Computed values

Calculations on CdSiAsP (Cc) with r²SCAN yield a shear modulus of 38.3 GPa, a Young's modulus of 98.4 GPa, a Poisson ratio of 0.28, a density of 4.54 g/cm³, a hydrostatic bulk modulus of 75.3 GPa and a universal anisotropy index of 0.73. With r2SCAN+rVV10, we obtain for NaLiV2Mo2O12 (P1, no. 1) a shear modulus of 45 GPa and a Young's modulus of 114 GPa. With r2SCAN+U, we obtain for MgV2O5 (Cmcm, no. 63) a shear modulus of 41.6 GPa, a Young's modulus of 111 GPa, a Poisson ratio of 0.33, a density of 3.39 g/cm³, a hydrostatic bulk modulus of 108 GPa and a universal anisotropy index of 2.0. Experiment gives RaF2 (Fm-3m) a density of 6.7 g/cm³ (cubic, 298 K). Calculations on fluorite-type RaF2 with r²SCAN yield a shear modulus of 22.2 GPa, a Young's modulus of 58.7 GPa, a Poisson ratio of 0.32, a density of 6.72 g/cm³, a hydrostatic bulk modulus of 55.5 GPa and a universal anisotropy index of 0.04. Calculations on La3Mo2O10 (P1, no. 1) with r2SCAN+U yield a shear modulus of 48.3 GPa, a Young's modulus of 124 GPa, a Poisson ratio of 0.29, a density of 5.92 g/cm³, a hydrostatic bulk modulus of 92.8 GPa and a universal anisotropy index of 0.55. Calculations on Hf3Ir2AuAl3 (P-62m, no. 189) with r²SCAN yield a shear modulus of 86.6 GPa, a Young's modulus of 223 GPa, a Poisson ratio of 0.29, a density of 12.7 g/cm³, a hydrostatic bulk modulus of 174 GPa and a universal anisotropy index of 0.35. With r²SCAN, we obtain for Pd5ZnP (P4/mmm, no. 123) a shear modulus of 60.6 GPa, a Young's modulus of 163 GPa, a Poisson ratio of 0.34, a density of 10.1 g/cm³, a hydrostatic bulk modulus of 175 GPa and a universal anisotropy index of 0.54. With r²SCAN, we obtain for ThWCoSi2 (Cccm, no. 66) a shear modulus of 74 GPa and a Young's modulus of 191 GPa.